Computed values

1. cubic Sc3ZnC [#221]: DFT-PBEsol unit-cell volume (5 atoms) 88.52 Å³, volume per atom 17.70 Å³
2. cubic rhenium trioxide: PET-OMat-S (machine-learned potential) unit-cell volume 54.46 Å³, number of formula units Z 1, volume per atom 13.62 Å³
3. trigonal MnNiSb2 [#164]: DFT-PBE (remark: not the ground state) unit-cell volume (Z = 1) 74.95 Å³
4. trigonal SrLa2Sn3O9 [#164]: DFT-PBEsol unit-cell volume 215.9 Å³, number of atoms in the cell 15, volume per atom 14.39 Å³
5. matlockite-type cerium oxychloride: DFT-PBEsol unit-cell volume (6 atoms) 108.0 Å³, volume per atom 18.00 Å³
6. monoclinic NiAu2Zn2 [#12]: DFT-r2SCAN unit-cell volume 146.3 Å³, number of atoms in the cell 10, volume per atom 14.63 Å³
7. tetragonal zirconium monohydride [#84]: DFT-r2SCAN unit-cell volume 199.5 Å³, number of atoms in the cell 16
8. Mn6GaGe [P4/mmm]: PET-OMat-S (machine-learned potential) unit-cell volume 97.53 Å³, number of formula units Z 1
9. rhombohedral PbCd3S2Se2 [#160]: DFT-PBEsol unit-cell volume (hexagonal axes, 24 atoms) 684.3 Å³
10. rhombohedral Ti2BTe [#166]: WC unit-cell volume (hexagonal axes, 12 atoms) 193.1 Å³
11. Co2PdAl3 [P4/mmm]: mBEEF unit-cell volume (6 atoms) 72.53 Å³, volume per atom 12.09 Å³
12. monoclinic Pb8S5SeTe2 [#10]: DFT-r2SCAN unit-cell volume 464.0 Å³, number of formula units Z 1
13. Ga4Al3N4As3 [Cm]: MACE-MPA-0 (machine-learned potential) (remark: doubtful: it relaxed to a cell whose proportions differ from the given one's by over 8%) unit-cell volume 432.4 Å³, number of formula units Z 2
14. orthorhombic Co3In2Ge [#65]: vdW-DF2 unit-cell volume 191.9 Å³, number of formula units Z 2, volume per atom 15.99 Å³
15. CuNbO3 [C2/m]: SevenNet-0 (machine-learned potential) unit-cell volume 312.9 Å³, number of atoms in the cell 20, volume per atom 15.64 Å³
16. monoclinic magnesium metavanadate [#12]: DFT-HSE06 unit-cell volume 238.2 Å³, number of formula units Z 2, volume per atom 13.23 Å³